Calculated properties

According to DFT-PBE, tetragonal Fe3CoPt2 [P4/mmm] has a total spin moment of 4.25 μB/formula unit.
At the hybrid DFT (HSE06) level, cubic Th3N4 [I-43d] shows a total spin moment of 0.00 μB/formula unit.
According to DFT-PBEsol, trigonal Hf20VAg3Sn12 [P-31m] has a total spin moment of 0.00 μB/formula unit.
At the DFT (r2SCAN) level, CsAlO2 [Fd-3m] shows a total spin moment of 0.00 μB/formula unit.
According to DFT (r2SCAN), rhombohedral AgRhO3 [R-3c] has a total spin moment of 2.0 μB/formula unit.
According to DFT (r2SCAN), tetragonal NaBaN [P4/mmm] (remark: the magnetic order is undecided) has a total spin moment of 0.00 μB/formula unit.
According to LAK, cubic TiNiSb [F-43m] (remark: in its own antiferromagnetic order) has a total spin moment of 0.00 μB/formula unit.
At the r2SCAN+rVV10 level, tetragonal NbW2Mo2As4 [P4/m] shows a total spin moment of 0.00 μB/formula unit.
According to r2SCAN+rVV10, triclinic Au2CSe [P1] has a total spin moment of 0.00 μB/formula unit.
At the DFT (r2SCAN) level, orthorhombic BaSrRu2O6 [Imm2] (remark: another spin order may be lower) shows a total spin moment of 4.02 μB/formula unit.
At the hybrid DFT (HSE06) level, monoclinic Hg2MoTe2O8 [C2/c] shows a total spin moment of 0.00 μB/formula unit.
According to DFT-PBEsol, tetragonal Ba3CaSr2Fe2O12 [P-4] (remark: doubtful; another spin order may be lower) has a total spin moment of 8.00 μB/formula unit.
At the hybrid DFT (HSE06) level, orthorhombic Hg4MnSe2Te3 [Imm2] (remark: not the ground state) shows a total spin moment of 5.00 μB/formula unit.
According to DFT (r2SCAN), tetragonal GdYb4O5 [I4/m] has a total spin moment of 0.00 μB/formula unit.
At the r2SCAN+U level, monoclinic Sr2CeNiO6 [P2_1/c] shows a total spin moment of 0.00 μB/formula unit.
At the DFT (r2SCAN) level, tetragonal CeTeF [P4/nmm] (remark: another spin order may be lower) shows a total spin moment of 1.00 μB/formula unit.
According to DFT-PBEsol, tetragonal Nb2CrFe [P4/mmm] has a total spin moment of 0.28 μB/formula unit.
According to AM05, tetragonal Sc3TiAu4 [P4/mmm] (remark: another spin order may be lower) has a total spin moment of 1.10 μB/formula unit.
According to r2SCAN+rVV10, La4Y11S22 [C2/m] has a total spin moment of 0.00 μB/formula unit.
At the revPBE level, monoclinic CrTiCN [Cm] shows a total spin moment of 0.00 μB/formula unit.
At the r2SCAN+rVV10 level, orthorhombic Cs2MnSiSe4 [Fddd] shows a total spin moment of 0.00 μB/formula unit.
According to r2SCAN+rVV10, trigonal Fe9Al2Zn [P-3m1] (remark: another spin order may be lower) has a total spin moment of 22.10 μB/formula unit.
At the hybrid DFT (HSE06) level, CaLaGdCu6 [P63/mmc] (remark: another spin order may be lower) shows a total spin moment of 7.63 μB/formula unit.
At the DFT (r2SCAN) level, Zn3Al6SiP4Se8 [I-42m] shows a total spin moment of 0.00 μB/formula unit.
At the DFT (r2SCAN) level, orthorhombic LiCu3SiTe2Se2 [Pnma] shows a total spin moment of 0.00 μB/formula unit.
According to DFT (r2SCAN), rhombohedral Cs2TiW3O12 [R-3m] has a total spin moment of 0.00 μB/formula unit.
According to DFT (r2SCAN), cubic Sc6Ir7Al16 [Fm-3m] has a total spin moment of 0.92 μB/formula unit.
According to DFT-PBEsol, hexagonal NbMnSi [P-62m] (remark: other calculations of this phase find no net moment) has a total spin moment of 0.64 μB/formula unit.
At the DFT (r2SCAN) level, hexagonal LaNb3O6 [P-62m] shows a total spin moment of 0.00 μB/formula unit.
According to r2SCANh, C15 ZrMo2 [Fd-3m] has a total spin moment of 0.13 μB/formula unit.
At the DFT (r2SCAN) level, hexagonal ZrCoP [P-62m] shows a total spin moment of 0.00 μB/formula unit.
At the r2SCAN+U level, orthorhombic Pb2Mn2Si2O9 [Pca2_1] shows a total spin moment of 0.00 μB/formula unit.